crystal  method  remark  result
MgGeP2 (001) with a MgAl2O4 (100) overlayer  r2SCAN+rVV10 with HSE06 band edges  -  valence band offset ΔEv (positive if lower in MgGeP2) -3.66 eV; conduction band offset ΔEc (positive if lower in MgGeP2) 1.52 eV
GaP (100) with a Sb2Se3 (100) overlayer  r2SCAN+rVV10 with HSE06 band edges  -  valence band offset ΔEv (positive if lower in GaP) -0.705 eV; conduction band offset ΔEc (positive if lower in GaP) -1.58 eV
TlBr (110) with a LaCuOS (102) overlayer, coincidence cell 2  r2SCAN+rVV10 with HSE06 band edges  -  valence band offset ΔEv (positive if lower in TlBr) 1.29 eV; conduction band offset ΔEc (positive if lower in TlBr) 2.30 eV
tetragonal HfO2 (001) with a ZnSe (100) overlayer  r2SCAN+rVV10 with HSE06 band edges  -  valence band offset ΔEv (positive if lower in HfO2) 3.69 eV; conduction band offset ΔEc (positive if lower in HfO2) -0.28 eV
P63/mmc WS2(0001) on P63mc BeO(10-10), fit 3  r2SCAN+rVV10 with HSE06 band edges  -  valence band offset ΔEv (positive if lower in BeO) 3.11 eV; conduction band offset ΔEc (positive if lower in BeO) -4.99 eV
NdSF (001) with a NdS2 (100) overlayer  r2SCAN+rVV10 with HSE06 band edges  4f levels left out  valence band offset ΔEv (positive if lower in NdSF) 0.856 eV; conduction band offset ΔEc (positive if lower in NdSF) -0.181 eV
Si (100) with a Ba3TiS5 (001) overlayer  r2SCAN+rVV10 with HSE06 band edges  -  valence band offset ΔEv (positive if lower in Si) -0.38 eV; conduction band offset ΔEc (positive if lower in Si) 0.71 eV
BaO2 (001) with a NaCl (100) overlayer  r2SCAN+rVV10 with HSE06 band edges  -  valence band offset ΔEv (positive if lower in BaO2) -1.72 eV; conduction band offset ΔEc (positive if lower in BaO2) 1.10 eV
GaAs (110) with a CdSnP2 (110) overlayer  r2SCAN+rVV10 with HSE06 band edges  not checked against measurements  valence band offset ΔEv (positive if lower in GaAs) -0.35 eV; conduction band offset ΔEc (positive if lower in GaAs) -0.46 eV
Bi2O2Se (103) with an InGaAs2 (112) [zincblende (110)] overlayer  r2SCAN+rVV10 with HSE06 band edges  -  valence band offset ΔEv (positive if lower in Bi2O2Se) 0.755 eV
CuInSe2 (103) with a Sr3Sn2O7 (001) overlayer  r2SCAN+rVV10 with HSE06 band edges  -  valence band offset ΔEv (positive if lower in CuInSe2) -2.36 eV; conduction band offset ΔEc (positive if lower in CuInSe2) 1.03 eV
PtS (101) with an AlP (100) overlayer  r2SCAN+rVV10 with HSE06 band edges  -  valence band offset ΔEv (positive if lower in PtS) -1.04 eV; conduction band offset ΔEc (positive if lower in PtS) -0.34 eV